Simulation summary

1. BaNiGe2 (Cmcm, #63), on the lattice of CaNiGe2: MACE-MPA-0 (machine-learned potential) bulk modulus B 130 GPa
2. C12H16Cl2AuN4O2 (P-1, #2): rVV10 (remark: doubtful: a missing or small moment may come from starting with too little spin, or none) ΔH_f -0.22 eV per atom
3. SrPdH4 (Immm, #71): DFT-LDA lowest zone-centre optic mode frequency (negative when imaginary) 115.3 cm-1
4. NbFeP (Pnma, #62): DFT (r2SCAN) λ 0.14, share of the total EPC constant due to the three lowest-frequency phonon branches 12 %, superconducting transition temperature 0.00 K, anisotropic T_c 0.00 K, Sommerfeld constant γ including the electron-phonon factor (1 + λ) 2.0 mJ/(K² mol of formula units), density of states at the Fermi level for both spins 0.25 per eV per atom
5. SrNi4Si6 (I-42m, #121): DFT (r2SCAN) mean Bader charge on strontium atoms 1.27 e, mean Bader charge on nickel atoms -0.55 e, mean Bader charge on silicon atoms 0.15 e
6. SrAuIn2Ge (I4mm): DFT (r2SCAN) superconducting Tc (mu* = 0.10) 0.00 K, superconducting Tc (mu* = 0.16) 0.00 K
7. La2Mg4CoPt (Amm2, #38): DFT (r2SCAN) mean Co spin magnetic moment including the spin polarization it induces 1.29 μB
8. Hg6Si2O7 (C2/m): DFT (r2SCAN) η of the EFG at Si 0.53
9. PMCA Cu2ZnSnS4, -2.4% biaxial strain in the (001) plane: HSEsol calculated direct gap E_g,dir 1.228 eV, E(ε) − E(0) 6.760 meV per atom, mean in-plane normal stress in the tension-positive convention -2.444 GPa
10. TiN on In2AsP(110): DFT (r2SCAN) interfacial energy 1.73 J/m2
11. MnCoP2 (Pmc2_1, #26): DFT (r2SCAN) mean atomic volume 11.7 A^3/atom
12. Zr5In2C3(0001) surface (R-3m, #166), Zr-terminated, with C beneath and, on the other side, In-terminated, with Zr and C beneath: DFT (r2SCAN) avg. surface energy γ_s 1.75 J/m2, directionally averaged mean tensile surface stress f 2.3 N/m
13. Cd2Si2AsP3 (C2): DFT (r2SCAN) (remark: without LO-TO splitting) highest-frequency Γ mode without LO–TO splitting 475 cm-1
14. Ga2CrTe4 (P-3m1, #164): r²SCAN+rVV10 area-normalized exfoliation energy 18.3 meV/Å²
15. YIn3Se4 (R-3m, #166): r²SCAN+rVV10 (remark: without LO-TO splitting) highest-frequency Γ mode without LO–TO splitting 219 cm-1
16. YZnAsO (P4/nmm, #129): r²SCAN+SOC Seebeck coefficient along a at zero doping and T = 900 K 269 μV/K, intrinsic S_cc(900 K) -565 μV/K
17. MgIn3 (Pm-3m, #221): DFT (r2SCAN) mean atomic volume 24.3 A^3/atom
18. LaPtTe (C2/m, #12): r²SCAN+rVV10 EFG tensor eigenvalue V_zz for La 5.52 ×10²¹ V/m², η of the EFG at La 0.59, magnitude of C_Q(La) 27.5 MHz, La NQR frequency ν_NQR (highest line) 5.68 MHz, EFG tensor eigenvalue V_zz for Te -16.6 ×10²¹ V/m², η of the EFG at Te 0.84
19. HfCuSn (P63mc): DFT (r2SCAN) phonon contribution to the Helmholtz free energy (T = 50 K) 24 meV per atom, phonon contribution to the Helmholtz free energy (T = 100 K) 19 meV per atom, phonon contribution to the Helmholtz free energy (T = 200 K) -5 meV per atom, phonon contribution to the Helmholtz free energy (T = 298 K) -40 meV per atom, phonon contribution to the Helmholtz free energy (T = 600 K) -191 meV per atom, phonon contribution to the Helmholtz free energy (T = 1000 K) -450 meV per atom
20. InWO4 (C2/c, #15), no spin: DFT (r2SCAN) crystal density 7.82 g/cm3, atomization energy per atom 5.67 eV per atom
21. MgB2C2 (Cmce): DFT (r2SCAN) shear elastic modulus 112 GPa, tensile modulus 274 GPa, ν 0.22, crystal density 2.44 g/cm3, B 144 GPa, A^U 5.3
22. Sr3PoSe2 (P-3m1, #164): r²SCAN+rVV10 shifted to the HSE06 gap calculated onset energy in excess of the band gap E_g 0.56 eV, photon energy hν at the 10 per micron onset of direct absorption 3.32 eV, direct absorption coefficient at 589 nm 0.00 per μm, ideal solar cell efficiency η (thickness L = 0.5 μm, direct absorption) 6.8 %
23. La2Ni5Si3 (Ibam, #72): DFT (r2SCAN) orbital-resolved DOS at E_F for La 5d (eV⁻¹ per La atom) 0.66, orbital-resolved DOS at E_F for La 4f (eV⁻¹ per La atom) 0.074, orbital-resolved DOS at E_F for Ni 3d (eV⁻¹ per Ni atom) 0.66, orbital-resolved DOS at E_F for Si 3p (eV⁻¹ per Si atom) 0.52
24. TlCaBrCl2 (Cmcm, #63): r²SCAN+rVV10 mean energy of the filled chlorine 3p states measured from the valence band edge -1.73 eV
25. CuBS2(110) surface (I-42d, #122), S-terminated, with CuB beneath, from the bulk band edges: DFT (r2SCAN) E_vac − E_VBM 5.31 eV
26. Au4Al2Sn (R-3m): DFT (r2SCAN) ΔH_f -0.23 eV per atom
27. As5Te7I (Cm, #8): r²SCAN+SOC valence-band spin splitting 24 meV, energy separation of the spin-split conduction bands 12 meV
28. BaZnTe2O7(010) surface (Ama2, #40), Ba-terminated, with 2 O beneath, from the bulk band edges: hybrid DFT (HSE06) E_vac − E_VBM 5.89 eV
29. Sr2GaSbO6 (I4/m, #87): DFT (r2SCAN) ∂P_a/∂T at constant strain at 300 K 5.4 MPa/K, ∂P_b/∂T at constant strain at 300 K 5.4 MPa/K, c-axis thermal pressure coefficient at 300 K 3.5 MPa/K
30. Cr2GeO5 (P-1): r²SCAN+U largest atomic magnetic moment 2.42 μB, magnetic polarization J 0.00 T, lowest energy among non-FM spin configurations, referenced to FM -27 meV per magnetic atom
31. Ba2YPdO6 (Fm-3m, #225): DFT (r2SCAN) C_abs/V of a small sphere in water (400–700 nm) 2.9 μm²/μm³, C_abs/V of a small sphere in water (700–1350 nm) 4.4 μm²/μm³
32. ordered Mg0.2Cd0.8Te (R3m, #160), In dopant on a Cd site, site 3a at 0 0 0.2, in the growth that favours it most: r²SCAN+rVV10 with HSE06 band edges (remark: further charges may be stable) defect formation energy of the +1 charge state for E_F at the valence band edge -0.85 eV, defect formation energy of the -1 charge state for E_F at the valence band edge 2.70 eV